DFT results

1. (010)-oriented Rh3Ir2 surface (#11), 5.7 Å slab: HISS+SOC calculated energy band gap 0.0 eV
2. (01-12)-oriented GaCo4Ge3 surface (#146): RPBE γ_surf 1.2 J/m^2
3. RuLaSb3 (#57): r²SCAN+rVV10 density of electronic states at εF 0.50 per eV per atom
4. Li2VO9S2 (#108): r²SCAN+U and HSE06 wavenumber ν̃ of the most intense IR line 961 cm⁻¹, integrated intensity of the strongest infrared absorption band 3497 km/mol, combined IR intensity of all vibrational modes 9423 km/mol, highest polar LO phonon frequency 1346 cm⁻¹
5. (001)-oriented MnScGe surface (#139), 6.7 Å slab: LDA calculated energy band gap 0.0 eV
6. C4H6S4 (#14): r²SCAN+rVV10 hull distance 152 meV atom⁻¹, E_coh 4.07 eV/atom, density ρ 1.73 g cm⁻³
7. ordered Ir2Te1.25S1.75 (#1), +1.2% equibiaxial strain in (001): PBEsol reflectance (589 nm) 49.49 %, optical constant n at 589 nm 4.214, extinction coefficient at 589 nm 2.488, optical constant n at 193 nm 1.778, extinction coefficient at 193 nm 2.115
8. NbVPd2 (P4/mmm), on the lattice of TaNbPd2: HSE06 (remark: without LO-TO splitting) maximum zone-center phonon frequency (no LO-TO splitting) 196 cm⁻¹
9. HgP2 (#8): PBEsol (remark: doubtful: it relaxed to a cell whose proportions differ from the given one's by over 8%) calculated minimum direct band gap 0.682 eV
10. AlCuTi2 (#123): PET-OMat-S (machine-learned potential) (remark: without LO-TO splitting) maximum zone-center phonon frequency (no LO-TO splitting) 353 cm⁻¹
11. Tc2O2F3 (#15): r²SCAN maximum spin moment within an atomic sphere 0.79 Bohr magnetons, energy of the lowest competing magnetic order relative to the lowest altermagnetic order -0.3 meV per magnetic atom
12. CaNiSe2O8 (#148): r²SCAN+U Curie point 2.5 K, magnetic transition temperature from mean-field theory (MFT) 4.0 K, paramagnetic Curie temperature θp 4.0 K, spin wave (SW) bandwidth WSW 1.6 meV, magnon stiffness 2.9 meV Å², micromagnetic exchange stiffness 0.02 pJ/m
13. NiP2O6 (C2/c): r²SCAN net magnetization 0.0 μB per atom
14. Zn3RuCa (#63): r²SCAN principal EFG component Vzz at the Ca site -3.52 ×10²¹ V/m², asymmetry parameter η of the Ca EFG tensor 0.13, size of the Ca NMR quadrupolar coupling CQ 3.48 MHz, highest-frequency Ca NQR line 0.744 MHz, principal EFG component Vzz at the Ru site -2.30 ×10²¹ V/m², asymmetry parameter η of the Ru EFG tensor 0.20
15. Ru5Hf2B2Sb (#127): r²SCAN Re(ε) at 633 nm 16, imaginary permittivity ε″ at 633 nm 20
16. ZnPd3Mg4 (#123): r²SCAN N_4d(EF) of Pd in states/(eV·Pd atom) 0.18, N_3d(EF) of Zn in states/(eV·Zn atom) 0.004
17. Tl2OsBr6 (I4/mmm): r²SCAN+rVV10 Os-site μ_spin magnitude (incl. SOC) 1.04 Bohr magnetons
18. Rh4Ni5Co (#12): r²SCAN dNN(Ni–Rh) 2.52 Å, dNN(Co–Rh) 2.54 Å, nearest-neighbour Ni–Ni distance 2.54 Å
19. tungstic oxide (#57), conduction electrons: HSE06 with spin–orbit coupling (S²σ/τ)_max at T = 300 K 11 ×10¹⁰ W/(m K² s), (S²σ/τ)_max at T = 600 K 28 ×10¹⁰ W/(m K² s), (S²σ/τ)_max at T = 900 K 49 ×10¹⁰ W/(m K² s)
20. GaYLa2 (#63): r²SCAN principal EFG component Vzz at the Ga site 4.37 ×10²¹ V/m², asymmetry parameter η of the Ga EFG tensor 0.91, size of the Ga NMR quadrupolar coupling CQ 18.1 MHz, highest-frequency Ga NQR line 10.2 MHz
21. dinickel silicide (001) (Pnma) on zirconium dichloride (0001) (R3m): r²SCAN+rVV10 with HSE06 band edges (remark: this method failed a lab check: a barrier's change between two metals on one substrate) Schottky barrier height for electrons 1.00 eV, Schottky barrier height for holes 0.366 eV
22. antifluorite diberyllium carbide, gallium-for-beryllium substitution (Ga_Be): r²SCAN with HSE06 band edges (+/0) defect level above the top of the valence band 1.89 eV, (+/0) defect level below the bottom of the conduction band 0.02 eV
23. double perovskite YBa2SbO6 (#225), potassium-for-barium substitution (K_Ba): r²SCAN with HSE06 band edges (remark: further charges may be stable) 300 K emission peak width (FWHM) for capture of a CBM electron by the 0 charge state 0.62 eV
24. Ca5MnCl12 (C2/m): r²SCAN+U+rVV10 electron effective mass along the b axis 2.6 m0, electron effective mass me* along the a direction 2.6 m0, out-of-plane (⊥ ab) electron effective mass m* 50 m0
25. TaCrLa2N5 (#4): r²SCAN Cr-site μ_spin magnitude (incl. SOC) 1.24 Bohr magnetons
26. ordered GaSe0.5S0.5 (#160), +1% [1-100] uniaxial strain, lateral dimensions fixed: DD-RSH-CAM+SOC calculated minimum direct band gap 2.292 eV
27. half-Heusler CuMgBi (F-43m), at 3 GPa: HSE06 electronic density of states near the Fermi level (within about 0.2 eV) 0.133 states/eV per atom
28. C17H15BrO4 (#2): r²SCAN+rVV10 electron effective mass 14.00 m0
29. Ir2GeAs (#26): r²SCAN volume per atom 16 Å^3/atom
30. BiAu3Sr2 (#69): r²SCAN Re(ε) at 633 nm -3.3, imaginary permittivity ε″ at 633 nm 13
31. DyCu4Al8 (I4/mmm): r²SCAN 1D u_rms(Dy) at 298 K 0.068 Å, 1D u_rms(Cu) at 298 K 0.083 Å, 1D u_rms(Al) at 298 K 0.080 Å
32. Bi3Pt4CaBa2 (#115): r²SCAN+rVV10 Fermi-level DOS including spin-orbit effects 0.46 per eV per atom